Simulation summary

formula & space group & functional & computed energy gap [eV] \\
\hline
Ge1 La1 N1 Ru1 & P4/nmm, tetragonal & DFT-HSE06 & 0.0 \\